Computed values

rev-vdW-DF2 predicts that ZnSnSeTe in P-6m2 has a cell volume of 273.1 Å³, a number of atoms in the cell of 8 and a volume per atom of 34.14 Å³.

HSE06 gives Sc3AlSi2 in Immm a volume of the unit cell (12 atoms) of 224.5 Å³ and a volume per atom of 18.71 Å³.

r2SCAN gives NaYCu2As2 in P-3m1 a unit cell volume of 116.6 Å³ and a number of formula units Z of 1.

r²SCAN+rVV10 predicts that BaSn2SeI4 in I4/mcm has a volume of the unit cell of 1119 Å³ and a number of atoms in the cell of 32.

r2SCAN gives Zr2IrGa3 in R-3m a volume of the conventional unit cell (hexagonal axes) of 301.1 Å³ and a number of atoms in the cell of 18.

HSE06 predicts that PtNiSi4 in R-3m has a volume of the conventional unit cell (hexagonal axes) of 260.7 Å³, a number of formula units Z of 3 and a volume per atom of 14.48 Å³.

r2SCAN predicts that TiFeNiGa in F-43m has a cell volume (Z = 4) of 200.0 Å³ and a volume per atom of 12.50 Å³.

r²SCAN+rVV10 gives MgGeS2 in P6_3mc a conventional cell volume of 180.8 Å³ and a number of atoms in the cell of 8.

HSE06 gives NaAlSnS4 in I-4 a unit cell volume (Z = 2) of 368.6 Å³.

MACE-MPA-0 (machine-learned potential) gives AgInSe2 in P4/nmm a unit-cell volume of 188.7 Å³ and a number of formula units Z of 2.

PBE gives Hf4NiP in P4/mcc a conventional cell volume (12 atoms) of 215.0 Å³.

PET-MAD-S 1.6 (machine-learned potential) gives InGaSb2 in Pmn2_1 a volume of the conventional unit cell of 255.3 Å³, a number of formula units Z of 2 and a volume per atom of 31.91 Å³.

r²SCAN+rVV10 predicts that zincite (zinc(II) oxide) has a volume of the unit cell (4 atoms) of 46.80 Å³ and a volume per atom of 11.70 Å³.

PBEsol gives MgGeTi2O6 in R3 a volume of the unit cell (hexagonal axes, Z = 3) of 326.2 Å³ and a volume per atom of 10.87 Å³.

r2SCAN gives PaPt3 in Pm-3m a unit cell volume of 72.56 Å³ and a number of formula units Z of 1.

r²SCAN+rVV10 predicts that ZnCrO3 in P-1 has a unit cell volume of 98.40 Å³, a number of formula units Z of 2 and a volume per atom of 9.840 Å³.